87R-SiC [R3m, No. 160]
functional: HSE06 + SOC
effective mass of holes mh along the highest-mass direction: 2.9 m_0
m*_DOS,h: 1.9 m_0
effective density of states in the valence band at room temperature: 6.4e+19 per cm³
experiment: SiC (phase not stated): hole mass = 1 m_e